CuScS2 (P3m1, trigonal)
functional: r²SCAN
volume of the unit cell: 72.41 Å³
number of formula units Z: 1
volume per atom: 18.10 Å³

MoCrTa2P4 (P3m1, trigonal)
functional: r²SCAN
unit cell volume (8 atoms): 116.6 Å³